Computed values

cesium calcium nickel fluoride (Cs2CaNiF6) [Fm-3m] by r2SCAN -> unit cell volume 652.0 Å³, number of atoms in the cell 40
magnesium selenide (MgSe) [P42/mnm] by BEEF-vdW -> unit cell volume (8 atoms) 226.8 Å³
tin tungsten oxide (SnWO5) [P-1] by r2SCAN+rVV10 -> cell volume V (14 atoms) 163.8 Å³, volume per atom 11.70 Å³
silicon monotelluride (SiTe) [P-3m1] by r2SCAN+rVV10 -> volume of the unit cell 309.2 Å³, number of atoms in the cell 12, volume per atom 25.77 Å³